Simulation summary

## Ba2PdSb [Fm-3m], (211) surface
r2SCAN results
surface energy: 0.29 J/m2

## YTaON$_2$(110) slab [Ama2, no. 40]
r2SCAN results
surface energy: 1.29 J/m2

## Zr$_2$MoRh intermetallic [Fm$\bar{3}$m, no. 225], (331) surface plane
r2SCAN+rVV10 results
surface energy: 2.62 J/m2

## beta-PbO(100) slab
optB86b-vdW results
surface energy: 0.18 J/m2

## cobalt cadmium arsenide CoCdAs [P4/nmm, no. 129], (100) surface plane, thickness t = 8.0 Å
PBE results
remark: doubtful: it includes the strain energy of another functional's geometry
surface energy: 0.55 J/m2

## La$_5$P$_4$Se(011) slab [Immm, no. 71]
r2SCAN+rVV10 results
surface energy: 1.05 J/m2

## cadmium iodide CdI [C2/m, no. 12], (001) surface plane
r2SCAN+D4 results
surface energy: 0.09 J/m2

## thorium nickel germanide ThNi$_2$Ge$_2$ [I4/mmm, no. 139], (103) surface plane, NSP calculation
r2SCAN+rVV10 results
surface energy: 1.44 J/m2

## Sc3GaO [Pm-3m], (111) surface
r2SCAN+rVV10 results
surface energy: 1.57 J/m2

## scandium hafnium nitride ScHf$_{10}$N$_{12}$ [P$\bar{3}$1m, no. 162], (11$\bar{2}$1) surface plane
r2SCAN results
surface energy: 2.27 J/m2

## cerium palladium phosphide CePdP [P6$_3$/mmc, no. 194], (0001) surface plane
r2SCAN+rVV10 results
surface energy: 1.66 J/m2

## calcium rhodium silicide CaRhSi [P2$_1$3, no. 198], (210) surface plane
r2SCAN results
surface energy: 1.10 J/m2

## WRuO4 [Cmmm], (100) surface, 6.8 Å film
PBE results
surface energy: 1.08 J/m2

## Ba$_{13}$Pd$_2$Pt$_5$ intermetallic [C2/m, no. 12], (20$\bar{1}$) surface plane
r2SCAN+rVV10 results
surface energy: 0.35 J/m2

## cobalt nickel boride CoNiB$_2$ [Amm2, no. 38], (010) surface plane, thickness t = 7.3 Å
LDA results
remark: doubtful: it includes the strain energy of another functional's geometry
surface energy: 3.37 J/m2

## Ge2STe [Cm], (010) surface, 8.0 Å film
PBEsol results
surface energy: 0.30 J/m2

## CsCl-type LaAg(211) slab [Pm$\bar{3}$m, no. 221]
r2SCAN results
surface energy: 0.89 J/m2

## NaAsF$_6$(001) slab [Fm$\bar{3}$m, no. 225], thickness t = 8.1 Å
PET-MAD-S 1.6 (machine-learned potential) results
surface energy: 0.15 J/m2

## La3Sb [Pm-3m], (221) surface
r2SCAN results
surface energy: 0.75 J/m2

## ordered Mg$_{0.5}$Cd$_{0.5}$S(11$\bar{2}$0) slab [P3m1, no. 156], thickness t = 8.1 Å
SevenNet-l3i5 (machine-learned potential) results
surface energy: 0.42 J/m2

## ordered LiGaSe$_{1.5}$S$_{0.5}$(010) slab [Cm, no. 8], thickness t = 3.9 Å
PBEsol results
surface energy: 0.22 J/m2

## Th$_2$Rh intermetallic [I4/mcm, no. 140], (110) surface plane
r2SCAN results
surface energy: 1.30 J/m2

## BiSbBr$_6$(0001) slab [P312, no. 149]
optB86b-vdW results
surface energy: 0.12 J/m2

## delafossite CuInO$_2$(11$\bar{2}$0) slab, thickness t = 5.0 Å
PBE results
surface energy: 0.86 J/m2